formula  space group  system  functional  remark  result
monoclinic TiPtNi2Si4  Pm  -1% axial strain in the [001] direction  r2SCAN  -  D(E) averaged from about 0.2 eV below to about 0.2 eV above EF 0.503 states/eV per atom; total energy per atom referenced to zero strain 0.598 meV/atom; stress along the uniaxial loading direction (positive for tension) -1.321 GPa
NaLuAs2O6  R3  -  r²SCAN+D3(BJ)-ATM  -  min. optical phonon freq. at Γ (imag. as negative) -99.25 cm-1; average high-frequency dielectric constant 4.735; static refractive index n(0) averaged over directions 2.176
Cs6ICl5  C2/m  -  r²SCAN+rVV10  -  electron density-of-states effective mass 0.41 m0; effective conduction band density of states (300 K) 6.5e+18 per cm³; splitting between the lowest and second-lowest conduction bands 1.03 eV; mh* 7.3 m0; density of states effective mass of holes 15 m0; VB effective density of states at room temperature 1.5e+21 per cm³
hexagonal Ca2PdCuP2  P-6m2  -  r2SCAN  -  cell volume per atom 19 A^3/atom
beta-GaS  -  evaluated at temperature T = 600 K  r²SCAN+rVV10  -  single-grain lattice thermal conductivity κl (a axis, 100 nm grain) 11 W/(m·K); lattice contribution to the thermal conductivity along b within one grain of size 100 nm 11 W/(m·K); lattice thermal conductivity κL of an individual 100 nm crystallite along the c axis 0.72 W/(m·K)
ZrAl3-type Pd3In  -  -1% equibiaxial strain in (001)  LDA  doubtful: the average over energy may be far from the value at the Fermi level itself, and can even change the other way  D(E) averaged from about 0.2 eV below to about 0.2 eV above EF 0.437 states/eV per atom
monoclinic Ca2NiPtO6  C2/m  -  r2SCAN  -  mean local plus induced spin moment per Ni atom 1.22 μB; mean local plus induced spin moment per Pt atom 1.21 μB
rhombohedral (S8)3(AsI3)  R3m  -  r²SCAN + SOC  -  VB spin splitting 0.00 meV; CB spin splitting 0.00 meV